{"compound": "Sr3CaSe8", "space_group": "P2", "system": "+0.8% uniaxial strain along [001]", "method": "TPSSh", "calculated smallest direct gap [eV]": 1.361}
{"compound": "O3-type NaCoO2", "system": "for T = 300 K", "method": "r2SCAN+U", "50% quantile of the κ_L-weighted phonon frequency distribution [cm⁻¹]": 162, "90% quantile of the κ_L-weighted phonon frequency distribution [cm⁻¹]": 332}
{"compound": "strontium palladium silicide (SrPdSi3)", "space_group": "#107", "method": "GGA-PBEsol", "min. optical phonon freq. at Γ (imag. as negative) [cm⁻¹]": 127.7, "ab-plane electron-phonon resistivity at room temperature [μΩ·cm]": 15.64, "phonon-induced electrical resistivity in the c direction at room temperature [μΩ·cm]": 31.29, "dimensionless electron–phonon coupling λ_el-ph": 0.472, "electronic mean free path ℓ at room temperature [nm]": 8.237}
{"compound": "Ca3 Ge1 N3 (01-12)", "space_group": "#148", "method": "r²SCAN", "surface formation energy [J/m²]": 1.02}
{"compound": "hexagonal Hf5Ge3 (0001)/hexagonal AlB2 (0001) stack", "method": "r2SCAN+rVV10", "interface separation energy [J/m²]": 4.18, "minimum interfacial distance [Å]": 2.33, "V_CPD [eV]": -2.83}
{"compound": "Pt6AgAu intermetallic", "space_group": "#123", "system": "(001) plane strained biaxially by -1.5%", "method": "PET-OMat-S (machine-learned potential)", "mean atomic volume [Å³ per atom]": 15.9}
{"compound": "TaZnGa2", "space_group": "I-4m2", "method": "r²SCAN", "electronic density of states at the Fermi level N(E_F) [per eV per atom]": 0.26}
{"compound": "aluminum selenide (Al2Se3)", "space_group": "#9", "system": "As-on-Se substitution (As_Se), crystallographic site 4a located at 0.16, 0.08, 0.38", "method": "HSE", "donor level (+/0) above E_v [eV]": 0.77, "donor level (+/0) below E_c [eV]": 2.19, "acceptor level (0/-) above E_v [eV]": 0.93, "acceptor level (0/-) below E_c [eV]": 2.03}
{"compound": "MgPd6Zn", "space_group": "P4/mmm", "method": "r²SCAN", "unscreened free-electron (Drude) plasma energy [eV]": 5.63, "minimum unscreened plasma energy over polarizations [eV]": 5.44, "LSPR quality factor −ε′/ε″ (λ = 633 nm)": 0.30, "solar absorptance α_s (opaque) [%]": 31, "daylight transmittance of a 10 nm film [%]": 23, "hyperbolic window width [eV]": 0.00}
{"compound": "lead tin telluride (PbSnTe2)", "space_group": "#123", "system": "electrons", "method": "r2SCAN with spin–orbit coupling", "remark": "The undoped crystal's own electrons and holes change the coefficient by 10 μV/K or more up to 10¹⁹ per cm³ at 300 K, up to 10¹⁹ at 600 K and up to 10²⁰ at 900 K, and the second set's often at heavier doping and lower temperature too. Those values, of which some even have their sign reversed, hang on the gap, and on giving electrons and holes the same relaxation time. r2SCAN usually makes a gap too narrow. HSE06 gives these bands a gap of 0.04 eV", "600 K Seebeck coefficient when doped to 1e+19 carriers per cubic centimeter [μV K⁻¹]": -48, "600 K Seebeck coefficient when doped to 1e+20 carriers per cubic centimeter [μV K⁻¹]": -87, "600 K Seebeck coefficient when doped to 1e+21 carriers per cubic centimeter [μV K⁻¹]": -76}
{"compound": "HfTaPt4 intermetallic", "space_group": "#12", "method": "r²SCAN", "single-crystal elastic constant C44 [GPa]": 133, "single-crystal elastic constant C55 [GPa]": 88.3, "single-crystal elastic constant C66 [GPa]": 99.5, "single-crystal elastic constant C15 [GPa]": 12.5, "single-crystal elastic constant C25 [GPa]": -20.2, "single-crystal elastic constant C35 [GPa]": 16.3}
{"compound": "scandium gallium niobium oxide (ScGaNb2O8)", "space_group": "#2", "system": "superlattice with 2/2 periodicity", "method": "HSE", "mean Ga–neighbor distance (6 nearest neighbors) [Å]": 2.013}
{"compound": "O2 Pr2 Se1", "space_group": "#164", "system": "electrons", "method": "r2SCAN with spin–orbit coupling", "600 K Seebeck coefficient when doped to 1e+18 carriers per cubic centimeter [μV K⁻¹]": -585, "600 K Seebeck coefficient when doped to 1e+19 carriers per cubic centimeter [μV K⁻¹]": -388, "600 K Seebeck coefficient when doped to 1e+20 carriers per cubic centimeter [μV K⁻¹]": -199, "600 K Seebeck coefficient when doped to 1e+21 carriers per cubic centimeter [μV K⁻¹]": -63}
{"compound": "Pb2ZrTiO6", "space_group": "R3m", "system": "Mo on Pb's site, site 3a at 0 0 0", "method": "DD-RSH-CAM", "transition level (4+/3+) above E_v [eV]": 1.65, "transition level (4+/3+) below E_c [eV]": 2.71}
{"compound": "C14H16MnN2O6", "space_group": "P21/c", "method": "r2SCAN+rVV10", "magnetisation μ_0M [T]": 0.16}
{"compound": "potassium magnesium iron chloride (K2MgFeCl6)", "space_group": "#12", "method": "HSE", "max abs(m) in Fe atomic spheres [μB]": 3.61}
{"compound": "Cs2Tm2HfS6", "space_group": "C2/m", "method": "r2SCAN+rVV10", "electron DOS effective mass [m_0]": 0.80, "effective density of states in the conduction band at room temperature [cm⁻³]": 1.8e+19, "spacing of the two lowest CBs [eV]": 0.50, "m_h* [m_0]": 0.83, "m_h* (DOS) [m_0]": 2.1, "N_V (300 K) [cm⁻³]": 7.7e+19}
{"compound": "cesium sodium tin antimonide (CsNaSn2Sb2)", "space_group": "#164", "method": "SevenNet-l3i5 (machine-learned potential)", "min. optical phonon freq. at Γ (imag. as negative) [cm⁻¹]": 33.88}
{"compound": "6H-SrMnO3", "space_group": "P63/mmc", "method": "r²SCAN", "Curie–Weiss θ [K]": -403}
{"compound": "W2TiCuAl8 intermetallic", "space_group": "#149", "method": "DFT-LDA", "calculated bandgap energy [eV]": 0.00}
{"compound": "yttrium selenide (Y2Se3)", "space_group": "#70", "system": "for T = 600 K", "method": "r2SCAN+rVV10", "lattice thermal conductivity [W/(m K)]": 1.8, "isotopically pure lattice thermal conductivity [W/(m K)]": 1.8, "κ_ph with boundary scattering for 100 nm grains [W/(m K)]": 1.3, "phonon thermal diffusivity D_ph [mm²/s]": 1.3, "volumetric heat capacity at constant volume [MJ/(m³ K)]": 1.43, "specific-heat-weighted anharmonic phonon linewidth in percent of frequency": 2.2}
{"compound": "Bi1 Sb2 Sc1 Se6", "space_group": "#8", "system": "sheet, 1L", "method": "HSE06+D3", "energy of cleavage [J/m²]": 0.23}
{"compound": "NaLaMgTeO6", "space_group": "P21/m", "system": "electrons", "method": "r2SCAN with spin–orbit coupling", "max. power factor/τ (T = 300 K) [×10¹⁰ W/(m K² s)]": 3.0, "max. power factor/τ (T = 600 K) [×10¹⁰ W/(m K² s)]": 8.1, "max. power factor/τ (T = 900 K) [×10¹⁰ W/(m K² s)]": 14}
{"compound": "NiCu2Au intermetallic", "space_group": "#139", "method": "r²SCAN", "shear modulus [GPa]": 51.0, "E-modulus [GPa]": 140, "Poisson coefficient": 0.37, "mass per unit volume [g/cm3]": 12.5, "incompressibility K [GPa]": 176, "universal anisotropic index": 1.6}
{"compound": "LaNiZnAl intermetallic", "space_group": "#160", "method": "r²SCAN", "ε_2 at 0.5 eV excluding the intraband (Drude) term": 67, "ε_2 at 0.75 eV excluding the intraband (Drude) term": 53, "ε_2 at 1 eV excluding the intraband (Drude) term": 42, "ε_2 at 1.25 eV excluding the intraband (Drude) term": 26, "ε_2 at 1.5 eV excluding the intraband (Drude) term": 21, "ε_2 at 2 eV excluding the intraband (Drude) term": 14}
{"compound": "cobalt palladium selenide (Co4PdSe8)", "space_group": "#119", "method": "r²SCAN", "a-axis lattice constant [Å]": 7.052, "cell length c [Å]": 9.973}
{"compound": "glassy Ge0.11Sb0.43Te0.21Se0.25", "method": "r2SCAN+rVV10", "remark": "a learned potential made the glass; this method failed its lab check; its conductivities tend to be low", "Allen-Feldman thermal conductivity at 100 K [W/(m K)]": 0.147, "Allen-Feldman thermal conductivity at 150 K [W/(m K)]": 0.154, "Allen-Feldman thermal conductivity at 200 K [W/(m K)]": 0.156, "Allen-Feldman thermal conductivity at 250 K [W/(m K)]": 0.157, "Allen-Feldman thermal conductivity at 400 K [W/(m K)]": 0.159, "Allen-Feldman thermal conductivity at 500 K [W/(m K)]": 0.159}
{"compound": "La3MgAl8 intermetallic", "space_group": "#160", "method": "r²SCAN", "unscreened free-electron (Drude) plasma energy [eV]": 2.65, "minimum unscreened plasma energy over polarizations [eV]": 2.54, "lowest bulk plasmon energy [eV]": 13.27, "LSPR quality factor −ε′/ε″ (λ = 633 nm)": 0.32, "solar absorptance α_s (opaque) [%]": 32, "daylight transmittance of a 10 nm film [%]": 15}
{"compound": "barium yttrium rhodium oxide (Ba3YRh2O9)", "space_group": "#164", "method": "HSE", "max abs(m) in Rh atomic spheres [μB]": 0.86, "max abs(m) in O atomic spheres [μB]": 0.23}
{"compound": "La2GaAl2Sn intermetallic", "space_group": "#38", "method": "HSE", "mean atomic volume [Å³ per atom]": 25.6}
{"compound": "Br2 C1 Dy1 Ho1", "space_group": "#156", "method": "r2SCAN+rVV10 shifted to the HSE06 gap", "long-wavelength refractive index": 2.64, "clamped-ion dielectric permittivity ε(∞)": 6.96, "real part of the complex refractive index at 589 nm": 2.46, "optical anisotropy Δn in the long-wavelength limit": 0.331, "birefringence Δn at 589 nm": 0.183, "direct-transition absorption onset at α = 1 × 10⁴ cm⁻¹ [eV]": 1.56}
{"compound": "lanthanum titanium tantalum oxide (LaTiTaO6)", "space_group": "#163", "method": "DFT-LDA", "calculated smallest direct gap [eV]": 3.485}